{"compound": "Co5Ga", "space_group": "C2/m, No. 12", "method": "PBEsol+DMFT", "Sommerfeld coefficient γ [mJ/(mol K²)]": 94.02}
{"compound": "Cr5P3", "space_group": "P6_3/mcm, No. 193", "method": "r2SCAN", "energy above the hull (EAH) [meV atom⁻¹]": 103, "E_coh [eV per atom]": 3.79, "density of states at the Fermi level [per eV per atom]": 0.61, "bare Sommerfeld coefficient [mJ/(mol K²)]": 11.52, "density [g/cm³]": 6.15}
{"compound": "titanium diselenide (TiSe2)", "space_group": "R-3m, No. 166", "observed": "TiSe2 (P-3m1): cohesive energy = 4.49 eV per atom (heats of formation); TiSe2 (hexagonal, P-3m1): density = 5.26 g/cm³", "method": "r2SCAN+rVV10", "energy above the hull (EAH) [meV atom⁻¹]": 30, "E_coh [eV per atom]": 4.71, "density of states at the Fermi level [per eV per atom]": 0.18, "bare Sommerfeld coefficient [mJ/(mol K²)]": 1.32, "density [g/cm³]": 4.70}
{"compound": "La4Zn2In", "space_group": "R-3m, No. 166", "method": "r2SCAN", "energy above the hull (EAH) [meV atom⁻¹]": 95, "E_coh [eV per atom]": 3.31, "density of states at the Fermi level [per eV per atom]": 0.86, "bare Sommerfeld coefficient [mJ/(mol K²)]": 14.21, "density [g/cm³]": 6.38}
{"compound": "Pt4Ni6LiAu", "space_group": "I4/mmm, No. 139", "method": "PBEsol+DMFT", "Sommerfeld coefficient γ [mJ/(mol K²)]": 86.40}
{"compound": "Ti5Sb3Se", "space_group": "P6_3/mcm, No. 193", "method": "r2SCAN", "energy above the hull (EAH) [meV atom⁻¹]": 64, "E_coh [eV per atom]": 4.39, "density of states at the Fermi level [per eV per atom]": 0.79, "bare Sommerfeld coefficient [mJ/(mol K²)]": 16.65, "density [g/cm³]": 6.86, "ΔHf (incl. SOC) [eV per atom]": -0.659}
{"compound": "Ba2Pt4Sn3Ge", "space_group": "P-4m2, No. 115", "method": "r2SCAN", "energy above the hull (EAH) [meV atom⁻¹]": 42, "E_coh [eV per atom]": 4.87, "density of states at the Fermi level [per eV per atom]": 0.47, "bare Sommerfeld coefficient [mJ/(mol K²)]": 11.1, "density [g/cm³]": 10.47, "ΔHf (incl. SOC) [eV per atom]": -0.793}
{"compound": "NiPd3Si8", "space_group": "Pm-3m", "method": "PBEsol", "mean coefficient of linear thermal expansion at T = 300 K [×10⁻⁶ K⁻¹]": 9.658, "heat-capacity-weighted average of the mode Grüneisen parameters at 300 K": 1.720, "Cp at 300 K [J/(mol K)]": 274.0, "298.15 K entropy [J/(mol K)]": 320.8}
{"compound": "TiFeGe2", "space_group": "Pbam, No. 55", "method": "r2SCAN", "energy above the hull (EAH) [meV atom⁻¹]": 31, "E_coh [eV per atom]": 4.63, "density of states at the Fermi level [per eV per atom]": 0.50, "bare Sommerfeld coefficient [mJ/(mol K²)]": 4.72, "density [g/cm³]": 7.18}
{"compound": "AgHg2InTe4", "space_group": "I-42m", "method": "PBEsol", "lowest zone-center optical phonon frequency (negative if imaginary) [cm⁻¹]": 25.32, "mean coefficient of linear thermal expansion at T = 300 K [×10⁻⁶ K⁻¹]": 5.417, "heat-capacity-weighted average of the mode Grüneisen parameters at 300 K": 0.587, "Cp at 300 K [J/(mol K)]": 195.84, "298.15 K entropy [J/(mol K)]": 402.00}
{"compound": "SrPt2Sn4", "space_group": "Pnma, No. 62", "method": "r2SCAN", "energy above the hull (EAH) [meV atom⁻¹]": 24, "E_coh [eV per atom]": 4.37, "density of states at the Fermi level [per eV per atom]": 0.46, "bare Sommerfeld coefficient [mJ/(mol K²)]": 7.49, "density [g/cm³]": 9.86, "ΔHf (incl. SOC) [eV per atom]": -0.606}
{"compound": "Sc6AsP2S3", "space_group": "C2/m, No. 12", "method": "r2SCAN", "energy above the hull (EAH) [meV atom⁻¹]": 5, "E_coh [eV per atom]": 5.49, "density of states at the Fermi level [per eV per atom]": 0.36, "bare Sommerfeld coefficient [mJ/(mol K²)]": 10.2, "density [g/cm³]": 3.74}